Calculated properties

| formula | space group | case | functional | remark | result |
|---|---|---|---|---|---|
| MgNi2Zn3 | P6/mmm | - | r2SCAN | - | lowest optical phonon at the zone centre (negative if imaginary) 51.00 cm⁻¹ |
| foordite (SnNb2O6) | - | In incorporated on the Sn sublattice (In_Sn) | r²SCAN with HSE06 band edges | - | unpaired electrons (charge +1) 0.00; unpaired electrons (charge 0) 1; unpaired electrons (charge -1) 0.00 |
| Th2N2Se | P-3m1 | - | r²SCAN shifted to the HSE06 gap | - | calculated onset above band gap 0.76 eV; onset of direct absorption at 10 per μm 3.87 eV; direct absorption at 589 nm 0.00 per μm; efficiency of an ideal solar cell 0.5 μm thick by direct absorption 5.4 % |
| BaSr4Zn | P4/mmm | - | r2SCAN | - | unscreened plasma energy of free electrons 2.63 eV; least unscreened plasma energy over polarisations 1.66 eV; lowest plasmon 8.06 eV; plasmonic quality −ε1/ε2 at 633 nm 1.0; sunlight absorbed by an opaque piece 40 %; daylight through a 10 nm film 55 % |
| Pt3Si | C2/m | electron transport | r²SCAN + spin-orbit coupling | The undoped crystal's own electrons and holes change the coefficient by 10 μV/K or more up to 10²¹ per cm³ at 300 K, up to 10²¹ at 600 K and up to 10²¹ at 900 K, and the second set's often at heavier doping and lower temperature too. Those values, of which some even have their sign reversed, hang on the overlap, and on giving electrons and holes the same relaxation time | Seebeck coefficient at 900 K (doping 1e+18 per cm³) 9 μV/K; Seebeck coefficient at 900 K (doping 1e+19 per cm³) 9 μV/K; Seebeck coefficient at 900 K (doping 1e+20 per cm³) 5 μV/K; Seebeck coefficient at 900 K (doping 1e+21 per cm³) -31 μV/K |
| LaPt2Zn3 | P6/mmm | - | r2SCAN | - | density 11.07 g/cm³; mean distance to the nearest neighbour 2.717 Å; lattice constant a 5.461 Å; lattice constant c 4.210 Å; mean distance from the La site to its 18 nearest neighbours 3.350 Å |
| CuAu-I ordered InGaAs2 | P-4m2 | Si on Ga's site next to Te on As's site, an ordered alloy | r2SCAN | - | lowest energy found relative to the nearest pair (charge +2, 4.84 Å apart) -0.22 eV; lowest energy found relative to the nearest pair (charge +2, 5.01 Å apart) -0.24 eV |
| SrMg2Ga2N4 | Cm | electron transport | r²SCAN + spin-orbit coupling | - | Seebeck coefficient at 900 K (doping 1e+18 per cm³) -449 μV/K; Seebeck coefficient at 900 K (doping 1e+19 per cm³) -256 μV/K; Seebeck coefficient at 900 K (doping 1e+20 per cm³) -98 μV/K |
| LiInF4 | Pbcn | calculated at 300 K | r2SCAN | - | median speed (heat carriers along the worst direction) 1.7 km/s; median lifetime (heat carriers along the worst direction) 8.5 ps |
| Nb3Mo2Ru | Cmmm | - | r2SCAN | - | mean Bader basin volume (Nb) 14.4 Å³; mean Bader basin volume (Mo) 17.9 Å³; mean Bader basin volume (Ru) 19.4 Å³ |
| YAg2SnS4 | P2/m | - | r2SCAN | - | colour CIELAB (L*) 61; colour CIELAB (a*) 7; colour CIELAB (b*) 6; colour CIELAB (C*) 9 |
| beta-GaO(OH) | Pmn21 | mobile holes (h⁺) | r²SCAN + spin-orbit coupling | - | Seebeck coefficient at 600 K (doping 1e+18 per cm³) 815 μV/K; Seebeck coefficient at 600 K (doping 1e+19 per cm³) 617 μV/K; Seebeck coefficient at 600 K (doping 1e+20 per cm³) 419 μV/K; Seebeck coefficient at 600 K (doping 1e+21 per cm³) 227 μV/K |
| Cu2HfSe3 | C2/m | Cu self-interstitial (Cu_i) | DD-RSH-CAM | - | transition level above valence band (+1/0) 1.41 eV; transition level below conduction band (+1/0) 0.06 eV |
| YAgO2 | P63/mmc | (20-21) face | r2SCAN | may be polar | surface energy 1.04 J/m2 |
| ordered BaGe0.5Si1.5 | Fmmm | - | r2SCAN | - | electrons per atom (filled shells, Si 3p) 3.2; band centre from the Fermi level (filled shells, Si 3p) -3.40 eV |
| LaY3O6 | C2 | Mg on Y's site, site 4c at 0.24 0.28 0.74, in the growth that favours it most | r²SCAN with HSE06 band edges | - | formation energy with Fermi level at valence band top (charge +1) 1.76 eV; formation energy with Fermi level at valence band top (charge 0) 2.45 eV; formation energy with Fermi level at valence band top (charge -1) 3.57 eV |